First-principles data

We ran r2SCAN on Co$_5$Ni$_4$ (space group I4/mmm) and found that its N_3d(E$_F$) of Co in states/(eV·Co atom) is 0.77 and its N_3d(E$_F$) of Ni in states/(eV·Ni atom) is 0.80.
When PtRu$_2$(NH$_3$)$_{10}$Cl$_{10}$ (space group C2/m) is calculated with r²SCAN+rVV10, the ρ$_{calc}$ is 2.67 g/cm3.
We ran r2SCAN on Y$_3$Cu$_3$Ga$_8$ (space group C2/m) and found that its real part of the dielectric function at 633 nm is -1.6 and its ε″(633 nm) is 26.
When free holes in SrLaAuO$_3$ (space group Cmcm) is calculated with r²SCAN with spin–orbit coupling, the S at carrier concentration 1e+18 cm⁻³ and T = 600 K is 752 μV/K, the S at carrier concentration 1e+19 cm⁻³ and T = 600 K is 554 μV/K, the S at carrier concentration 1e+20 cm⁻³ and T = 600 K is 356 μV/K and the S at carrier concentration 1e+21 cm⁻³ and T = 600 K is 167 μV/K.
When zinc-blende BePo (absolute temperature 300 K) is calculated with r2SCAN, the 50% thermal conductivity accumulation frequency at 100 nm grain size is 69 cm-1 and the 90% thermal conductivity accumulation frequency at 100 nm grain size is 100 cm-1.
We ran r2SCAN on SrMg$_6$Zn$_3$ (space group P2$_1$/m) and found that its worst-axis resistivity scaling figure of merit ρ$_0$ × λ is 23.5 ×10⁻¹⁶ Ω m².
When CsMnP (space group P4/nmm) (absolute temperature 300 K) is calculated with r²SCAN+rVV10, the median speed of heat-carrying phonons along the highest-κ direction is 1.3 km/s and the κ-weighted median phonon lifetime for transport along the most conductive direction is 17 ps.
When Nb4FeIr3 (space group I4/mmm) is calculated with SevenNet-0 (machine-learned potential), the bulk modulus B is 208 GPa.
We ran r²SCAN shifted to the HSE06 gap on LaAs$_3$O$_9$ (space group Cmcm) and found that its long-wavelength refractive index is 1.99, its ε$_∞$ is 3.98, its refractive index at 589 nm is 2.04, its birefringence Δn at long wavelengths is 0.069, its 589 nm birefringence is 0.065 and its V-number is 32.
We ran r²SCAN with HSE06 band edges on Dy on Sn's site in Ag2SnGeS4 (space group Pmn21) (in the growth that favours it most) (remark: further charges may be stable) and found that its E$_{form}$ at the VBM (q = +1) is 0.35 eV and its E$_{form}$ at the VBM (q = -1) is 3.06 eV.
When free carriers (electrons) in Nb$_2$Rh$_2$InSb (space group I$\bar{4}$2d) is calculated with r²SCAN with spin–orbit coupling (remark: The undoped crystal's own electrons and holes change the coefficient by 10 μV/K or more up to 10¹⁸ per cm³ at 600 K and up to 10¹⁹ at 900 K, and the second set's often at heavier doping and lower temperature too. Those values hang on the gap, and on giving electrons and holes the same relaxation time. HSE06 gives these bands a gap of 0.82 eV), the S at carrier concentration 1e+18 cm⁻³ and T = 600 K is -395 μV/K, the S at carrier concentration 1e+19 cm⁻³ and T = 600 K is -350 μV/K, the S at carrier concentration 1e+20 cm⁻³ and T = 600 K is -173 μV/K and the S at carrier concentration 1e+21 cm⁻³ and T = 600 K is -49 μV/K.
We ran r²SCAN+rVV10 on N$_2$O$_4$ (space group P2$_1$/c) and found that its EFG tensor eigenvalue V$_{zz}$ for N is -3.12 ×10²¹ V/m², its EFG asymmetry parameter η at the N site is 0.26, its magnitude of the N quadrupole coupling constant is 1.54 MHz and its highest nuclear quadrupole resonance frequency of nitrogen is 1.26 MHz.
We ran HSE06 on $\mathrm{Mg_{Zr}}$ in monoclinic ZrO$_2$ (space group P2$_1$/c) (remark: the host may rearrange around Mg_Zr(+2); shallow levels aren't counted) and found that its maximum stable defect charge q is 2 e.
When BeSnSb$_2$ (space group I$\bar{4}$2d) is calculated with r²SCAN+rVV10, the net spin moment is 0.0 μB per atom.
We ran r²SCAN+rVV10 on C$_{13}$H$_5$F$_5$O$_2$ (space group P2$_1$) and found that its electron band mass is 16.00 m₀.
We ran r2SCAN on LaY$_3$Mg$_2$ (space group P4/mmm) and found that its interband contribution to ε$_2$ at 3 eV is 9.0 and its interband contribution to ε$_2$ at 5 eV is 3.6.
When $\mathrm{V_{Ge}}$ in GeSiS$_3$ (space group P2$_1$/c) is calculated with HSE06 (remark: further charges may be stable), the E(−2/0) - E$_{VBM}$ is 1.18 eV and the E$_{CBM}$ - E(−2/0) is 1.71 eV.
When InGa$_4$Sb$_2$As$_3$ (space group R3m) is calculated with PET-OMat-S (machine-learned potential), the C44 is 26.72 GPa, the Poisson's ratio (Voigt–Reuss–Hill average) is 0.257, the theoretical Vickers hardness (H$_v$, empirical model) is 4.209 GPa, the longitudinal sound velocity v$_l$ (polycrystalline) is 4.045 km/s, the polycrystalline transverse sound velocity is 2.314 km/s and the Debye temperature (elastic) is 253.6 K.
We ran CCSD(T) embedded in RPA+ on Br hopping between interstitial positions in C (diamond-cubic, 1+ charge state) (remark: not checked against measurements) and found that its E$_m$ (3D) is 5.53 eV.
We ran r2SCAN on AlPSeS$_3$ (space group P1) and found that its highest lattice vibrational frequency is 571 cm-1, its highest long-wavelength LO phonon frequency ω$_{LO}$ is 567 cm-1, its phonon band center is 268 cm-1, its Debye temperature Θ$_D$ based on the mean phonon frequency ⟨ω⟩ is 515 K, its max. phononic bandgap width is 34 cm-1 and its zero-point vibrational energy (ZPVE) is 49.9 meV/atom.
We ran r²SCAN+rVV10 shifted to the HSE06 gap on C$_8$H$_{14}$N$_2$O$_2$ (space group P$\bar{1}$) and found that its long-wavelength refractive index is 1.69, its ε$_∞$ is 2.85, its refractive index at 589 nm is 1.72, its birefringence Δn at long wavelengths is 0.312, its 589 nm birefringence is 0.365 and its V-number is 25.
We ran r2SCAN on RbO$_2$Cl (space group Cmcm) and found that its lowest zone-center optical phonon frequency (negative if imaginary) is 26.01 cm-1, its orientationally averaged electronic relative permittivity ε$_r$,∞ is 2.454 and its directionally averaged long-wavelength refractive index is 1.566.
When Cu$_2$ZnGeSe$_2$S$_2$ (space group C2) is calculated with r²SCAN+rVV10, the formation energy per atom is -0.5 eV atom⁻¹.
When HfZrFe (space group C2/m) is calculated with r2SCAN, the Zr–Fe nearest-neighbor distance is 2.57 Å and the Hf–Fe nearest-neighbor distance is 2.61 Å.